Task: estimate the r2SCAN meta-GGA result for monoclinic magnesium vanadium rhodium antimonide (MgV$_2$Rh$_3$Sb$_3$) (space group Cc, no. 9).
Answer: splitting of the top two valence bands 0.02 eV

Task: estimate the r2SCAN meta-GGA result for KY(TeO3)2 (space group Pnma).
Answer: splitting of the top two valence bands 0.24 eV

Task: estimate the r2SCAN meta-GGA result for CuTaF6 (space group I4/m).
Answer: splitting of the top two valence bands 0.00 eV

Task: estimate the r2SCAN+rVV10 result for orthorhombic strontium indium phosphide (Sr$_5$In$_2$P$_6$) (space group Pbam, no. 55).
Answer: splitting of the top two valence bands 0.00 eV

Task: estimate the r2SCAN meta-GGA result for rhombohedral ordered K$_{0.5}$Na$_{0.5}$F (space group R$\bar{3}$m, no. 166).
Answer: splitting of the top two valence bands 0.00 eV

Task: estimate the r2SCAN meta-GGA result for Rb2SrAg2H6 (space group R-3m).
Answer: splitting of the top two valence bands 0.00 eV

Task: estimate the r2SCAN+rVV10 result for hexagonal francium magnesium bromide (FrMgBr$_3$) (space group P6$_3$/mmc, no. 194).
Answer: splitting of the top two valence bands 0.10 eV

Q: What does r2SCAN+rVV10 give for monoclinic Ba$_3$B$_2$S$_6$ (space group C2/m, no. 12)?
A: The splitting of the top two valence bands is 0.08 eV.